First-principles data

[PBEsol] tetragonal PbZnLu₆C₂ (space group P4/mmm, No. 123): unit cell volume = 207.3 Å³, number of formula units Z = 1
[r2SCAN] hexagonal Zr₂N₂Te (space group P6₃/mmc, No. 194): unit cell volume = 167.4 Å³, number of atoms in the cell = 10
[PBEsol] rhombohedral BAl₇P₈ (space group R3m, No. 160): unit cell volume (hexagonal axes, Z = 3) = 931.1 Å³
[HSE06] Sn2Cd3Se4Te (space group Imm2): unit cell volume (Z = 2) = 670.5 Å³
[r2SCAN] rhombohedral WLa₆O₁₂ (space group R-3, No. 148): unit cell volume (hexagonal axes, Z = 3) = 912.2 Å³, volume per atom = 16.00 Å³
[r2SCAN] tetragonal HgCdSeTe (space group P4/nmm, No. 129): unit cell volume = 210.6 Å³, number of formula units Z = 2
[N12] tetragonal CuYOSe (space group P4/nmm, No. 129): unit cell volume = 126.4 Å³, number of atoms in the cell = 8
[LDA] cubic RuMoSi (space group F-43m, No. 216): unit cell volume (Z = 4) = 186.7 Å³, volume per atom = 15.56 Å³
[r2SCAN+rVV10] monoclinic CaBa₃Te₄ (space group P2/c, No. 13): unit cell volume = 646.2 Å³, number of formula units Z = 2, volume per atom = 40.39 Å³
[r2SCAN] orthorhombic GaAuCe (space group Imm2, No. 44): unit cell volume = 269.5 Å³, number of formula units Z = 4
[rev-vdW-DF2] trigonal TiZr₂Se₃Te₃ (space group P3m1, No. 156): unit cell volume (Z = 1) = 237.1 Å³
[SCAN] rhombohedral ZnCs₄Sb₂ (space group R-3m, No. 166): unit cell volume (hexagonal axes, Z = 3) = 1113 Å³
[HSE12] Sc2GeSe (space group R-3m): unit cell volume (hexagonal axes, 12 atoms) = 250.5 Å³
[r2SCAN+SOC] orthorhombic Nb₂ZrC₂ (space group Immm, No. 71): unit cell volume (10 atoms) = 141.6 Å³, volume per atom = 14.16 Å³
[r2SCAN] BaAg2Pd (space group Cmcm): unit cell volume = 398.9 Å³, number of atoms in the cell = 16
[MACE-MPA-0 (machine-learned potential)] orthorhombic PdNi₅Si₃ (space group Amm2, No. 38): unit cell volume (18 atoms) = 209.2 Å³